With PBEsol, we obtain for HfTiTc (space group I4mm) a density ρ of 10.69 g cm⁻³ and a DOS at EF of 1.16 per eV per atom.